First-principles data

crystal & space group & case & functional & average isomer shift relative to InSb [mm/s] \\
\hline
LaAgSb$_{2}$ & P4/nmm & antimony-121 Mössbauer spectra & r²SCAN+rVV10 & -0.06 \\